Simulation summary

At the r2SCAN+rVV10 shifted to the HSE06 gap level, BaGe₂S₅ (space group #227) shows an onset of direct absorption at 10 per μm of 4.02 eV, a direct absorption at 589 nm of 0.00 per μm and an efficiency of an ideal solar cell 0.5 μm thick by direct absorption of 1.0 %.